TiMoCN (P4/mmm) by LDA → unit cell volume 38.25 Å³, number of formula units Z 1, volume per atom 9.563 Å³
monoclinic GePbN2O (No. 8) by r2SCAN → unit cell volume (Z = 2) 168.4 Å³
Li4Mn5O10 (P-1) by r²SCAN+U → unit cell volume (19 atoms) 182.2 Å³, volume per atom 9.590 Å³
Ta5Fe (P4/mmm) by r²SCAN+rVV10 → unit cell volume (6 atoms) 100.2 Å³
rhombohedral PtNiGe2Si2 (No. 166) by PBEsol → unit cell volume (hexagonal axes) 281.2 Å³, number of formula units Z 3
monoclinic CuCdAlS3 (No. 8) by PET-MAD-S 1.6 (machine-learned potential) → unit cell volume 245.3 Å³, number of formula units Z 2
zinc-blende gallium nitride by PBEsol → unit cell volume 90.90 Å³, number of atoms in the cell 8
tetragonal magnesium scandium selenide (No. 121) by MACE-MPA-0+D3(BJ) (machine-learned potential) → unit cell volume (14 atoms) 389.1 Å³, volume per atom 27.79 Å³